Computed values

Crystal	Symmetry	System	Method	Remark	Specific surface energy [J m⁻²]
PbMg7S8	F-43m	(110) surface	DFT (r2SCAN)	-	0.46
V4N2PAs	P-6m2	(11-20) facet, 7.5 Å film	DFT (r2SCAN)	-	1.66
Li3NbO4	P2/c	(010) surface, ending in Li over LiO2	DFT (r2SCAN)	-	0.81
InGaAsSb	Cm	(010) surface, 10.8 Å film	DFT (PBEsol)	-	0.48
Sc4BS3	Cmmm	(201) facet	DFT (r2SCAN)	-	0.83
RbZnP	P6_3/mmc	(11-20) facet, 4.1 Å film	r2SCAN+D4	-	0.46
AgCdInSe3	Cm	(001) facet	r2SCAN+rVV10	-	0.50
CaPdF4	I4/mcm	(112) facet, outermost layer F, subsurface 2 F	DFT (r2SCAN)	-	0.77
Pb8Te	I4/mmm	(310) facet	DFT (r2SCAN)	-	0.25
Mn3Fe13	Amm2	(120) surface	DFT (r2SCAN)	-	2.23
Th5Pb3	P6_3/mcm	(11-22) facet	DFT (r2SCAN)	-	1.09
CdZn4Se4Te	R3m	(11-20) facet, 8.2 Å film	r2SCAN+SOC	doubtful: it includes the strain energy of another functional's geometry	0.27
HoScHg	Pnma	(112) facet	DFT (PBEsol)	-	1.35
TlNiO3	Pnma	(121) facet, outermost layer O, subsurface 3 O	DFT (r2SCAN)	-	0.96
Sr5Ti2N6	C2/c	(111) surface	DFT (r2SCAN)	-	1.00
LaPr3Ga4O12	Pm	(021) facet	DFT (r2SCAN)	-	1.41